compound; space group; theory; unit cell volume [Å³]; number of atoms in the cell
Ti; Fm-3m; LDA; 64.13; 4